Calculated properties

crystal & space group & case & method & magnetic moment per atom [μB/atom] \\
\hline
Ta5Fe4P4 & I4/m & - & r2SCAN meta-GGA & 0.0 \\
Ba3BiSnO4 & Cmcm & - & r2SCAN meta-GGA & 0.0 \\
RbOsH2Br8 & P-1 & - & r2SCAN+rVV10 & 0.0 \\
IrP2 & P21/c & - & HSE06 hybrid DFT & 0.0 \\
Ba7RhTa16O48 & C2/m & - & r2SCANh & 0.0 \\
Na3Sr2EuBiSb2 & Amm2 & - & r2SCAN+rVV10 & 0.8 \\
Mn3Al2Sn & P-3m1 & - & r2SCAN+SOC & 1.6 \\
NiTaF6 & I4/mmm & - & DFT (PBEsol) & 0.1 \\
ScMg4In5 & P4/mmm & - & r2SCAN meta-GGA & 0.0 \\
Cs2Ca2NpO6 & C2/m & - & r2SCAN meta-GGA & 0.1 \\
GdO2 & C2/m & - & r2SCAN meta-GGA & 0.0 \\
SrNi4Sn2 & I4/mcm & - & r2SCAN meta-GGA & 0.0 \\
Sr2RuBiO6 & Fm-3m & - & HSE06 hybrid DFT & 0.3 \\
LiSmPd2P2 & P-3m1 & -1.2% uniaxial strain along [1-100] & DFT (PBEsol) & 0.9 \\
Sc7Zr2S11 & P-1 & - & r2SCAN+rVV10 & 0.0 \\
SrCu4Au8 & I4/mmm & - & r2SCAN meta-GGA & 0.0 \\